{"compound": "orthorhombic Mo2C", "method": "r2SCAN", "Fermi-level density of states [per eV per atom]": 0.51}
{"compound": "YRu2GeSi", "space_group": "I4mm", "method": "r2SCAN", "Ge 4p PDOS per atom integrated over occupied states": 2.8, "Ge 4p-band center vs. E_F (occupied states) [eV]": -3.53, "Si 3p PDOS per atom integrated over occupied states": 2.7, "Si 3p-band center vs. E_F (occupied states) [eV]": -3.59}
{"compound": "GdTe3", "space_group": "Cmcm", "method": "PBEsol", "plasma energy ħω_p per spin [eV]": 3.8, "N(E_F) per spin [per eV per atom]": 0.11, "λ_ep in each spin channel": 0.26, "transport e-ph coupling strength for each spin direction": 0.35}
{"compound": "Sr(H2PO2)2", "space_group": "C2/c", "system": "at 300 K", "method": "r2SCAN+rVV10", "100 × F_cubic/F_harmonic at classical thermal displacements": 16}
{"compound": "C6Br4O6Ru2", "space_group": "C2/m", "system": "at 0.5 GPa", "method": "r2SCAN+rVV10", "atomic volume [A^3/atom]": 18.3}
{"compound": "tetragonal Ni3P (110) on top of zinc-blende AgI (100)", "method": "r2SCAN+rVV10", "remark": "this method failed a lab check: work of separation", "ideal work of separation (W_sep) [J/m^2]": 0.926}
{"compound": "KHf2TiN4", "space_group": "Pm", "method": "PBEsol", "calculated electronic band gap [eV]": 0.00}
{"compound": "Ti2Si", "space_group": "P6222", "method": "r2SCAN", "net magnetization [μB/atom]": 0.00}
{"compound": "Ba5SrO6", "space_group": "C2/m", "method": "r2SCAN", "distance between the nearest strontium and oxygen atoms [Å]": 2.65, "distance between the nearest barium and oxygen atoms [Å]": 2.71}
{"compound": "Lu2MgNi9", "space_group": "R3m", "method": "r2SCAN", "atomic volume [A^3/atom]": 13.2}
{"compound": "ZrSi2O6", "space_group": "C2/c", "system": "p-type conduction", "method": "HSE06 with spin–orbit coupling", "absolute Seebeck coefficient S(T = 900 K) at doping level N = 1e+18 cm⁻³ [uV/K]": 833, "absolute Seebeck coefficient S(T = 900 K) at doping level N = 1e+19 cm⁻³ [uV/K]": 634, "absolute Seebeck coefficient S(T = 900 K) at doping level N = 1e+20 cm⁻³ [uV/K]": 436, "absolute Seebeck coefficient S(T = 900 K) at doping level N = 1e+21 cm⁻³ [uV/K]": 238}
{"compound": "Sc6GeS4", "space_group": "C2/m", "method": "r2SCAN", "K_0 [GPa]": 87}